Simulation summary

* BaNi2Ge2 (Fmmm): r2SCAN cell volume V (20 atoms) 405.9 Å³
* L12 ScPt3 (Pm-3m): PET-MAD-S 1.6 (machine-learned potential) cell volume V 63.10 Å³, number of atoms in the cell 4
* Sn3S2Te (P-3m1): rSCAN cell volume V 321.6 Å³, number of formula units Z 2
* ScGaTe3 (Cmc2_1): HSE06+D3(BJ) cell volume V 583.3 Å³, number of atoms in the cell 20, volume per atom 29.17 Å³
* NaGaAs (C2/m): MS0 cell volume V (Z = 4) 278.6 Å³
* Ba3Cu2RuO9 (P-3m1): r2SCAN cell volume V (15 atoms) 191.0 Å³
* LaInOSe2 (P4/nmm): PBEsol cell volume V 223.7 Å³, number of formula units Z 2
* CaCdAl4Ge2 (R-3m): BEEF-vdW cell volume V (hexagonal axes, 24 atoms) 530.4 Å³, volume per atom 22.10 Å³
* NbSi5C6 (P3m1): r2SCAN cell volume V 132.0 Å³, number of atoms in the cell 12
* ScRu2 (P63/mmc): PBEsol cell volume V 190.2 Å³, number of formula units Z 4
* La6As4P (Cmcm): r2SCAN+rVV10 cell volume V (Z = 4) 1320 Å³, volume per atom 30.00 Å³
* Ca2CdSe2F2 (P-4m2): PBEsol cell volume V 136.3 Å³, number of atoms in the cell 7, volume per atom 19.47 Å³
* K4AuBr2Cl (P2/m): r2SCAN+rVV10 cell volume V (Z = 1) 271.8 Å³, volume per atom 33.97 Å³
* BaSr7Au4 (P3m1): r2SCAN cell volume V 519.6 Å³, number of formula units Z 1
* TaV3C2 (Imma): r2SCAN+rVV10 cell volume V (24 atoms) 281.8 Å³
* BaNiGe2 (R-3m): PET-OMat-S (machine-learned potential) cell volume V (hexagonal axes, Z = 3) 271.3 Å³